Ru2TiV [No. 123] by DFT-r2SCAN → magnetic moment 0.2 μB/atom
BaHo2O4 [No. 62], 600 K by DFT-r2SCAN → median MFP of heat-carrying phonons 18 nm, thermal-conductivity-weighted median phonon group velocity 2.5 km/s, median lifetime of the phonons responsible for heat conduction 6.4 ps
KO6TaTe [No. 163] by DFT-r2SCAN → per-atom electron population of the occupied Te(5p) states 1.2, tellurium 5p band centre (filled states only, valence band top at zero) -4.90 eV, per-atom electron population of the occupied O(2p) states 4.9, oxygen 2p band centre (filled states only, valence band top at zero) -1.86 eV
modified spinel Mg2O4Si, 300 K by DFT-r2SCAN → frequency ω at which the normalized cumulative κL of 100 nm grains reaches 50% 156 1/cm, frequency ω at which the normalized cumulative κL of 100 nm grains reaches 90% 330 1/cm
Ca2PtSe [No. 123], lattice fixed to that of Ba2PtSe by DFT-HSE06 → theoretical Eg 1.5 eV
InKO2 [No. 194], (11-20)-plane biaxial strain: +2%, cell clamped out of plane by DFT-PBEsol → static relative permittivity 12
Hf2PtTe6 [No. 164] by rVV10 → lowest optical-branch frequency at the BZ center (negative for an imaginary mode) 19.69 1/cm
Au3CuAg2 [C2/m], +1.5% uniaxial strain along [010] by DFT-r2SCAN → V/N 16 Å³/atom